r2SCAN+D3(BJ) run on Sb2SSe2, sheet, bilayer, 180° twist, Se on top of Se finished: interlayer binding energy of the bilayer = 0.195 J/m^2